Computed values

| Crystal | Symmetry | Method | Electronic specific-heat coefficient γ [mJ/(mol K²)] |
|---|---|---|---|
| TiNbZn4 | F-43m, No. 216 | PBEsol+DMFT | 22.398 |